Calculated properties

compound; space group; system; method; result
PdAs2; C2/c; at 600 K; r²SCAN; "κ_lat (a axis) 7.2 W/m-K; lattice thermal conductivity along the b axis 11 W/m-K; lattice thermal conductivity along [001] 13 W/m-K"
monoclinic GeIrSe; #4; T = 300 K; r²SCAN; "phonon thermal conductivity 18 W/m-K; isotope-pure lattice thermal conductivity (LTC) 18 W/m-K; lattice thermal conductivity of a polycrystal with 100 nm grains 8.6 W/m-K; phonon thermal diffusivity D_ph 8.4 mm²/s; constant-volume heat capacity 2.14 MJ/(m³ K); heat-capacity-weighted anharmonic linewidth (% of frequency) 0.30"
tetragonal Sr4SiP4; #137; T = 600 K; r2SCAN+rVV10; "phonon thermal conductivity 2.1 W/m-K; isotope-pure lattice thermal conductivity (LTC) 2.1 W/m-K; lattice thermal conductivity of a polycrystal with 100 nm grains 1.4 W/m-K; phonon thermal diffusivity D_ph 1.4 mm²/s; constant-volume heat capacity 1.53 MJ/(m³ K); heat-capacity-weighted anharmonic linewidth (% of frequency) 4.6"
trigonal BiAlTeO6; #163; T = 300 K; r²SCAN; "phonon thermal conductivity 6.5 W/m-K; isotope-pure lattice thermal conductivity (LTC) 6.5 W/m-K; lattice thermal conductivity of a polycrystal with 100 nm grains 4.7 W/m-K; phonon thermal diffusivity D_ph 2.7 mm²/s; constant-volume heat capacity 2.42 MJ/(m³ K); heat-capacity-weighted anharmonic linewidth (% of frequency) 1.2"